Simulation summary

Mg2GaAl2InO8 (Cm) / MACE-MPA-0 (machine-learned potential) / unit-cell volume: 301.1 Å³ / number of formula units Z: 2
Tl2RaS2 (R-3m) / r2SCAN+rVV10 / unit-cell volume (hexagonal axes, 15 atoms): 479.5 Å³
Zr3SiC2 (P63/mmc) / r2SCAN meta-GGA / unit-cell volume: 182.6 Å³ / number of formula units Z: 2
C2HgN2S2 (P21/c) / BEEF-vdW / unit-cell volume: 318.6 Å³ / number of formula units Z: 2
Mg6HgSe3Te4 (R3m) / HISS / unit-cell volume (hexagonal axes, 42 atoms): 1281 Å³
Na3PAs2Cl2 (Fmm2) / DFT (PBEsol) / unit-cell volume: 753.4 Å³ / number of formula units Z: 4
tetragonal zinc(II) fluoride / SCAN / unit-cell volume: 68.70 Å³ / number of atoms in the cell: 6
CaLaPt4 (C2/m) / SevenNet-0 (machine-learned potential) (remark: doubtful: it relaxed to a cell whose proportions differ from the given one's by over 8%) / unit-cell volume: 270.6 Å³ / number of formula units Z: 2
Sr2BiSbO6 (C2/m) / r2SCAN meta-GGA / unit-cell volume: 295.4 Å³ / number of formula units Z: 2
ordoñezite (zinc antimonate) / rev-vdW-DF2 / unit-cell volume (Z = 2): 209.3 Å³
Ga2Sn2O7 (I4/m) / r2SCAN meta-GGA / unit-cell volume (Z = 8): 1074 Å³ / volume per atom: 12.21 Å³
Fe2PdAl3 (P-3m1) / DFT (PBEsol) / unit-cell volume (6 atoms): 73.33 Å³
Co3ZnC (Pm-3m) / r2SCAN meta-GGA (remark: doubtful) / unit-cell volume (Z = 1): 53.42 Å³
V4Ni4GeSi3 (Pm) / MACE-MPA-0 (machine-learned potential) / unit-cell volume: 148.9 Å³ / number of formula units Z: 1 / volume per atom: 12.41 Å³
MgHF (I212121) / r2SCAN meta-GGA / unit-cell volume: 299.7 Å³ / number of atoms in the cell: 12 / volume per atom: 24.97 Å³
Tl2Ba2O5 (Pnma) / r2SCAN meta-GGA / unit-cell volume: 661.3 Å³ / number of formula units Z: 4
TiSnWO7 (Cm) / r2SCAN+rVV10 / unit-cell volume (60 atoms): 787.2 Å³
blue gold (AuIn2) / DFT (PBEsol) / unit-cell volume: 279.6 Å³ / number of formula units Z: 4
BaCu2Se2 (I4/mmm) / DFT (PBEsol) / unit-cell volume (Z = 2): 207.5 Å³
Tl2TeS4 (C2/m) / BEEF-vdW / unit-cell volume (14 atoms): 429.6 Å³
AlB2-type vanadium diboride / DFT (PBEsol) / unit-cell volume (3 atoms): 22.98 Å³
BaGaSi (P-6m2) / r2SCAN meta-GGA / unit-cell volume: 80.19 Å³ / number of formula units Z: 1 / volume per atom: 26.73 Å³
MnCu3Si8P12 (P1) / r2SCAN meta-GGA / unit-cell volume (24 atoms): 434.4 Å³
Li3ScIrO6 (C2) / r2SCAN meta-GGA / unit-cell volume: 219.1 Å³ / number of formula units Z: 2 / volume per atom: 9.960 Å³